formula, space group, method, cell volume (Z = 1) [Å³]
PdCo₃Ge₂Si₂, Pm, MACE-MPA-0 (machine-learned potential), 105.5